According to r2SCAN+D3(BJ), Cd2SSe (space group P-4m2) has a unit cell volume of 106.9 Å³ and a number of atoms in the cell of 4.
At the PBEsol level, CuMo3 (space group Pm-3n) shows a unit cell volume of 114.7 Å³ and a number of formula units Z of 2.